NiFe [I4_1/amd, #141] by PBE -> total magnetic moment per formula unit 3.25 μB
Mg2CdF6 [P-31m, #162] by r2SCAN -> magnetic moment 0.00 μB per formula unit
Fe6ZnGe [P2/m, #10] by WC (remark: another spin order may be lower) -> magnetic moment 13.65 μB per formula unit
fluorite-type AuGa2 by r2SCAN -> net magnetic moment per f.u. 0.00 μ_B
AgInO(AsO4) [P-1, #2] by HSE06+D3 -> net magnetic moment 0.00 μB/formula unit
TaNiPt4 [Cmmm, #65] by r2SCAN -> total spin moment per formula unit 0.00 μB
FeRuRh10 [C2/m] by HSE06 (remark: not the ground state) -> total magnetic moment per formula unit 6.48 μB
ZrNiH [Cmcm] by r²SCAN+rVV10 -> total spin moment 0.00 μB/formula unit
δ3-molybdenum mononitride by OFR2 -> magnetic moment 0.00 μB per formula unit
BaRh2Si9 [C2/c] by r2SCAN -> net moment 0.00 μB/formula unit
Rb2Au2Cd [P4/mbm] by r2SCAN -> magnetic moment 0.00 μB per formula unit
Hf3Si2 [P4/mbm, #127] by revTPSS -> net moment 0.00 μB/formula unit